crystal  space group  system  method  remark  result  lab value
C8H12N2O5  P-1  -  DFT-HSE06  -  calculated minimum vertical gap between the valence and conduction bands 6.01 eV; calculated energy gap including spin-orbit interaction 5.97 eV  -
SrCa₈Sb₆  R-3, rhombohedral  p-type transport  r2SCAN + SOC  -  thermopower at 600 K for a doping level of 1e+18 cm⁻³ 536 uV/K; thermopower at 600 K for a doping level of 1e+19 cm⁻³ 340 uV/K; thermopower at 600 K for a doping level of 1e+20 cm⁻³ 160 uV/K; thermopower at 600 K for a doping level of 1e+21 cm⁻³ 48 uV/K  -
InSn₂Te₄  I-42d, tetragonal  -  r2SCAN+rVV10  metallic, and in good metals electrons carry most of the heat  ratio of bulk to shear moduli (K/G) 1.67; P-wave velocity VP 2.93 km/s; shear-wave speed cs 1.69 km/s; average speed of sound 1.88 km/s; Debye temperature (ΘD) 173 K; glass limit of κ_lat 0.34 W/m·K  -
PaOCl₂  Pbam, orthorhombic  -  DFT-r2SCAN  -  E above hull 0.0 meV atom⁻¹; atomization energy per atom 5.81 eV/atom; ρ_calc 5.63 g cm⁻³; spin-orbit-corrected formation energy per atom -2.858 eV/atom  -
non-crystalline Zr₁₈.₁₈Al₁₈.₁₈O₆₃.₆₄ (at.%)  -  As_Al defect, avg. over sites  DFT-HSE06  this method missed its lab check; a learned potential made the glass  unrelaxed charge transition level from E_VBM, +1 → +2 in the +1 geometry 0.75 eV; E_CBM − ε_vert(+1→+2) 4.52 eV; unrelaxed charge transition level from E_VBM, +1 → 0 in the +1 geometry 3.81 eV; E_CBM − ε_vert(+1→0) 1.47 eV; unrelaxed charge transition level from E_VBM, 0 → +1 in the 0 geometry 0.13 eV; E_CBM − ε_vert(0→+1) 5.14 eV  -
Fe3Rh2  P4/mmm  -  DFT-r2SCAN  -  magnetisation μ0M 2.04 T; spin polarization at the Fermi level -66 %  Fe0.6Rh0.4 (alloy): saturation moment per atom = 2.26 μB (0 K)
Sr₂IrCd  Cm, monoclinic  biaxial ε∥ = +0.75%, (001) plane  DFT-HSE06  -  lowest optical phonon frequency at Γ (imaginary shown as negative) 77.07 cm^-1  -
MgPdCuAg  F-43m, cubic  -  DFT-r2SCAN  -  interband ε2 at 3 eV 5.8; interband ε2 at 5 eV 3.3  -